At the r²SCAN-L level, BaCu2GeS4 (space group P3121) shows a formation energy of -0.93 eV per atom. At the r²SCAN+rVV10 level, Ba3Sn2Sb4 (space group C2/m) shows an electrons per atom (filled shells, Ba 5p) of 6.0, a band centre from the Fermi level (filled shells, Ba 5p) of -13.99 eV, an electrons per atom (filled shells, Sn 5s) of 1.7, a band centre from the Fermi level (filled shells, Sn 5s) of -6.79 eV, an electrons per atom (filled shells, Sn 5p) of 2.4 and an electrons per atom (filled shells, Sb 5s) of 1.7.